Simulation summary

Formula & Space group & System & Theory & Remark & Result \\
\hline
monoclinic Bi3 Cs6 Ga1 & P2_1/m & - & r²SCAN+rVV10 & - & volume per atom 45 A^3/atom \\
ZnTiF6 & P-31c & - & OFR2 & doubtful & hole effective mass (harmonic mean over directions) 3.560 m0 \\
trigonal F6 Mg1 Pt1 & P-31c & - & r²SCAN & doubtful & hole effective mass (harmonic mean over directions) 4.640 m0 \\
monoclinic Ac2 Np1 Rb3 S6 & C2/m & - & HSE06 & - & calculated minimum vertical gap between the valence and conduction bands 2.34 eV \\
Na2UO4 & Pbam & - & HSE06 & - & calculated minimum vertical gap between the valence and conduction bands 3.87 eV \\
SrPdSn3 & I4mm & (101) surface, ending in half a plane of Sr over Sn and Sn & r²SCAN & - & work function 3.0 eV \\
Co solute in Al at 700 K & - & - & r²SCAN & - & intergranular segregation free energy -0.696 eV; segregation energy at the most favorable site -1.09 eV; lattice volume expansion per solute atom -11.0 Å3 \\
TlTaS3 & Pnma & - & r²SCAN-L & - & formation energy per atom -1.0 eV atom⁻¹ \\